formula & symmetry & theory & result \\
\hline
C14H14CuN8O12 & P-1 & r2SCAN+rVV10 & elastic stiffness C44 23.2 GPa; elastic stiffness C55 4.7 GPa; elastic stiffness C66 8.5 GPa; elastic stiffness C14 -2.2 GPa; elastic stiffness C15 -1.7 GPa; elastic stiffness C16 0.9 GPa \\
PtCuZn3 & C2/c & DFT-r2SCAN & elastic stiffness C46 -21.1 GPa \\
C28H32Br2CuN8O2 & P-1 & r2SCAN+rVV10 & elastic stiffness C44 6.5 GPa; elastic stiffness C55 4.7 GPa; elastic stiffness C66 4.4 GPa; elastic stiffness C14 2.2 GPa; elastic stiffness C15 0.6 GPa; elastic stiffness C16 1.1 GPa \\
Sc2IrCu & Fm-3m & DFT-r2SCAN & elastic stiffness C11 179 GPa; elastic stiffness C12 114 GPa; elastic stiffness C44 62.7 GPa \\
PaS3 & P2_1/m & r2SCAN+rVV10 & elastic stiffness C46 17.7 GPa \\
Ge2S3 & Pnma & r2SCAN+rVV10 & elastic stiffness C44 15.7 GPa; elastic stiffness C55 20.6 GPa; elastic stiffness C66 28.8 GPa \\
Zn2P4O12·8H2O & P-1 & DFT-r2SCAN & elastic stiffness C44 14.2 GPa; elastic stiffness C55 21.1 GPa; elastic stiffness C66 20.2 GPa; elastic stiffness C14 -0.1 GPa; elastic stiffness C15 -5.4 GPa; elastic stiffness C16 -6.9 GPa \\
PuO(AsO4) & C2/c & DFT-r2SCAN & elastic stiffness C11 165 GPa; elastic stiffness C12 23.5 GPa; elastic stiffness C13 71.7 GPa; elastic stiffness C22 23.3 GPa; elastic stiffness C23 11.6 GPa; elastic stiffness C33 151 GPa \\
LiSi2N3 & Cmc21 & DFT-r2SCAN & elastic stiffness C44 146 GPa; elastic stiffness C55 113 GPa; elastic stiffness C66 116 GPa \\
Ba6Co25S27 & P-1 & DFT-r2SCAN & elastic stiffness C44 36.9 GPa; elastic stiffness C55 36.6 GPa; elastic stiffness C66 35.2 GPa; elastic stiffness C14 -0.2 GPa; elastic stiffness C15 -0.6 GPa; elastic stiffness C16 -1.9 GPa \\
BaNi2In & P63/mmc & DFT-r2SCAN & elastic stiffness C11 125 GPa; elastic stiffness C12 74.9 GPa; elastic stiffness C13 22.7 GPa; elastic stiffness C33 84.4 GPa; elastic stiffness C44 11.5 GPa \\
AgZnGaTe3 & Cm & r2SCAN+rVV10 & elastic stiffness C11 86.1 GPa; elastic stiffness C12 29.1 GPa; elastic stiffness C13 36.2 GPa; elastic stiffness C22 77.3 GPa; elastic stiffness C23 38.3 GPa; elastic stiffness C33 78.4 GPa \\
CuIn2GeO6 & P1 & DFT-r2SCAN & elastic stiffness C11 308 GPa; elastic stiffness C12 161 GPa; elastic stiffness C13 106 GPa; elastic stiffness C22 291 GPa; elastic stiffness C23 102 GPa; elastic stiffness C33 220 GPa \\
YNiCu11 & C2/m & DFT-r2SCAN & elastic stiffness C46 1.3 GPa \\
YMo16O44 & P1 & r2SCAN+U & elastic stiffness C11 72.5 GPa; elastic stiffness C12 0.0 GPa; elastic stiffness C13 20.4 GPa; elastic stiffness C22 72.3 GPa; elastic stiffness C23 21.1 GPa; elastic stiffness C33 102 GPa \\
Ba8IrPt2 & C2/m & DFT-r2SCAN & elastic stiffness C44 9.8 GPa; elastic stiffness C55 11.1 GPa; elastic stiffness C66 10.1 GPa; elastic stiffness C15 1.3 GPa; elastic stiffness C25 1.2 GPa; elastic stiffness C35 1.4 GPa \\